Calculated properties

[DFT-PBEsol] ZnNi3Sr2Ge4 (P-4m2): cell volume V = 173.5 Å³, number of atoms in the cell = 10, volume per atom = 17.35 Å³
[DFT-PBEsol] Cs2BrIF2 (I4mm): cell volume V = 380.6 Å³, number of formula units Z = 2, volume per atom = 31.72 Å³